At the DFT (PBEsol) level, Ruddlesden–Popper Sr3V2O7 [I4/mmm] (remark: doubtful) shows a unit-cell volume (Z = 2) of 291.0 Å³.
According to r2SCAN meta-GGA, Y₄Si₂PO₈Cl [P2₁/m] has a unit cell volume of 449.3 Å³ and a number of formula units Z of 2.